perovskite NdO<sub>3</sub>Rh was studied in r2SCAN shifted to the HSE06 gap (remark: 4f levels left out), where its calculated onset above band gap equals 0.27 eV, its onset of direct absorption at 10 per μm equals 2.82 eV, its direct absorption at 589 nm equals 0.00 per μm and its efficiency of an ideal solar cell 0.5 μm thick by direct absorption equals 11.2 %.